Calculated properties

* HfZrN2 (P63/mmc): r2SCAN ε2^inter(0.5 eV) 8.4, ε2^inter(0.75 eV) 24, ε2^inter(1 eV) 26, ε2^inter(1.25 eV) 28, ε2^inter(1.5 eV) 27, ε2^inter(2 eV) 33
* CuAmSe2 (P3m1): r2SCAN ε2^inter(0.5 eV) 8.4, ε2^inter(0.75 eV) 7.0, ε2^inter(1 eV) 3.6, ε2^inter(1.25 eV) 7.3, ε2^inter(1.5 eV) 4.8, ε2^inter(2 eV) 3.6